First-principles data

formula; symmetry; system; theory; remark; energy of defect formation with the Fermi level at the gap centre [eV]
Ti3GeO8; C222; interstitial H, in the growth that favours it most; r²SCAN with HSE06 band edges; further charges may be stable; -0.40
SrAl2S4; Fddd; Si on Al's site, site 32h at 0.12 0.26 0.75, in the growth that favours it most; r²SCAN with HSE06 band edges; further charges may be stable; 0.33